Calculated properties

C15H14N3O2Pd (P-1); r2SCAN+rVV10; energy above the hull (EAH): 258 meV atom⁻¹; atomisation energy per atom: 5.00 eV/atom; calculated density: 1.86 g/cm^3
LaGa2AlS6 (No. 15); r²SCAN; energy above the hull (EAH): 93 meV atom⁻¹; atomisation energy per atom: 4.37 eV/atom; calculated density: 3.51 g/cm^3
LiRaCuF6 (No. 149); r²SCAN; energy above the hull (EAH): 1 meV atom⁻¹; atomisation energy per atom: 4.21 eV/atom; calculated density: 5.04 g/cm^3; ΔHf (incl. SOC): -2.852 eV/atom
Nb3SI7 (No. 14); r2SCAN+rVV10; energy above the hull (EAH): 12 meV atom⁻¹; atomisation energy per atom: 3.81 eV/atom; calculated density: 5.26 g/cm^3; ΔHf (incl. SOC): -0.748 eV/atom
LiMo6Cl13 (No. 2); r2SCAN+U; energy above the hull (EAH): 289 meV atom⁻¹; calculated density: 3.24 g/cm^3
MnSiF6·6H2O (No. 147); r2SCAN+U+rVV10; energy above the hull (EAH): 0.0 meV atom⁻¹; calculated density: 2.01 g/cm^3; vs measured: MnSiF6(H2O)6 (hexagonal): density = 1.903 g/cm³
Ag4HfSe4 (No. 121); r2SCAN+rVV10; energy above the hull (EAH): 95 meV atom⁻¹; atomisation energy per atom: 3.86 eV/atom; calculated density: 6.72 g/cm^3; ΔHf (incl. SOC): -0.499 eV/atom
Rb3TcO3 (Cmcm); r²SCAN; energy above the hull (EAH): 0.0 meV atom⁻¹; atomisation energy per atom: 3.94 eV/atom; calculated density: 4.13 g/cm^3